Simulation summary

formula	symmetry	case	theory	remark	result
amorphous Si₀.₆₅La₀.₃₅O₁.₈₂₅	-	-	a learned potential	-	density 3.790 g/cc; number of atoms per unit volume 67.094 atoms/nm³; cation coordination number (average) 5.065
BaMgO₂	P4/nmm, tetragonal	vacant oxygen site, 2a position with (x, y, z) = (0.75, 0.25, 0)	DD-RSH-CAM	further charges may be stable	double donor level (+2/+1) above E_v 3.99 eV; double donor level (+2/+1) below E_c 1.68 eV; donor level (+1/0) above E_v 4.62 eV; donor level (+1/0) below E_c 1.05 eV
BiCoSe2	R-3m	-	r2SCAN	-	mean net atomic charge of Bi from Bader analysis 0.36 e; mean net atomic charge of Co from Bader analysis 0.60 e; mean net atomic charge of Se from Bader analysis -0.48 e
La₅Mg₄Ag	P4/mmm, tetragonal	-	r2SCAN	-	G-modulus 20.0 GPa; Young's modulus E 50.9 GPa; Poisson ratio 0.27; density 4.87 g/cc; hydrostatic bulk modulus 37.4 GPa; universal anisotropy factor A_U 2.0
MnGaO₃	C2/m, monoclinic	-	HSE06	-	V/N 11.1 A^3/atom
α-stannous fluoride (10-1) surface	C2/c, monoclinic	F termination above Sn	r2SCAN	-	theoretical surface gap 3.40 eV
Cd₅In₂Te₈	I-4m2, tetragonal	-	HSE06	-	theoretical E_g^dir 1.45 eV
ThOs₄As₁₂	Im-3, cubic	-	r2SCAN	-	average Bader volume of Th 21.7 Å3; average Bader volume of Os 18.0 Å3; average Bader volume of As 18.3 Å3
K3(CO3)F	R-3c	O vacancy, in the growth that favours it most	r2SCAN with HSE06 band edges	further charges may be stable	defect formation energy at mid-gap 1.09 eV
PbₓCd₁₋ₓS (x = 0.867)	Fm-3m, cubic	random solid solution	r2SCAN+rVV10	-	heat of formation -0.67 eV atom⁻¹
ordered SnS₀.₂₅Se₀.₂₅Te₀.₅	R3m, rhombohedral	-	SOGGA	-	softest optical mode frequency at q = 0 (negative if unstable) 39.23 cm⁻¹
Ca₃Pd₃Ga₈	Immm, orthorhombic	-	r2SCAN	-	width of the hyperbolic frequency range 0.00 eV; mean imaginary dielectric constant ε₂ due to interband transitions at wavelengths of 800 to 2500 nm 33